DFT results

Crystal	Symmetry	Functional	Result
Zn3Pb3TeS2Se3	P31m	PET-OMat-S (machine-learned potential)	conventional cell volume (12 atoms) 363.5 Å³
In2Ag4SbAsSe8	Cm	DFT-HSE06	conventional cell volume (Z = 2) 904.7 Å³